Simulation summary

| formula | symmetry | functional | coefficient of the T-linear term in the electronic heat capacity [mJ/(mol K²)] |
|---|---|---|---|
| TiTe | Pnma, No. 62 | PBEsol+DMFT | 5.350 |